DFT results

Formula  Space group  Case  Theory  Result
SnAs₄Se₇  P-3m1  -  r2SCAN+rVV10  nearest-neighbour As–Se distance 2.62 Å; nearest-neighbour Sn–Se distance 2.91 Å
WFePt₂  P4/mmm  -  PBEsol  density of states within about 0.4 eV of the Fermi energy 0.688 states/eV per atom; spin polarisation near the Fermi level -31.77 %; largest local magnetic moment (spin contribution) 2.914 μB; orbital contribution to the magnetic moment of the most magnetic element 0.070 μB; G_VRH 141.2 GPa; Hill-averaged Young's modulus 360.1 GPa
RbYCdS₃  Cmcm  -  r2SCAN+rVV10  net spin moment 0.00 μB per atom
Zn2SbI  I-42d  interstitial H  the study of a defect (r2SCAN+rVV10, against HSE06's band edges)  formation energy of the defect with the Fermi level at mid-gap, under growth conditions that favour it 1.56 eV